Simulation summary

[SevenNet-0 (machine-learned potential)] Ga3Cu12Ir in P4/mmm, #123: shear modulus (Hill average) = 23.31 GPa, Young's modulus (Hill average) = 65.80 GPa, elastic constant C11 = 146.2 GPa, elastic constant C12 = 112.4 GPa, elastic constant C13 = 114.2 GPa, elastic constant C33 = 138.0 GPa